Within r2SCAN meta-GGA, TaTi3V6W2 (space group #160) is found to have a volume of the unit cell (hexagonal axes) of 552.0 Å³ and a number of atoms in the cell of 36.
GePt4S5 (space group #166) was studied in DFT (PBEsol), where its volume of the unit cell (hexagonal axes) equals 474.0 Å³, its number of formula units Z equals 3 and its volume per atom equals 15.80 Å³.
GaTe (space group Fmm2) was studied in r²SCAN+D3(BJ), where its volume of the unit cell (16 atoms) equals 492.0 Å³ and its volume per atom equals 30.75 Å³.
Within r²SCAN+rVV10, C20H24As2Cl2O4S4 (space group P-1) is found to have a volume of the unit cell of 614.9 Å³ and a number of atoms in the cell of 56.
Within r2SCAN meta-GGA, LuCo2B2C (space group I4/mmm) is found to have a volume of the unit cell of 124.6 Å³ and a number of atoms in the cell of 12.
Within PET-MAD-S 1.6 (machine-learned potential), Be2Hg2Se3Te (space group #160) is found to have a volume of the unit cell (hexagonal axes) of 584.4 Å³, a number of formula units Z of 3 and a volume per atom of 24.35 Å³.
GeMnSc (space group #139) was studied in r2SCAN meta-GGA (remark: doubtful), where its volume of the unit cell (12 atoms) equals 214.2 Å³.
O45Sb32 (space group #160) was studied in r²SCAN+rVV10, where its volume of the unit cell (hexagonal axes) equals 4103 Å³ and its number of formula units Z equals 3.
Within r²SCAN+rVV10, ClNaO2 (space group #15) is found to have a volume of the unit cell of 227.2 Å³, a number of formula units Z of 4 and a volume per atom of 14.20 Å³.
Within r2SCAN meta-GGA, As4CdIn4Se (space group #160) is found to have a volume of the unit cell (hexagonal axes, 30 atoms) of 857.8 Å³.
BK2LiP2 (space group #12) was studied in SOGGA, where its volume of the unit cell (24 atoms) equals 567.1 Å³.
Within r²SCAN+rVV10, K4AgPbBi2 (space group Pm) is found to have a volume of the unit cell (16 atoms) of 586.4 Å³.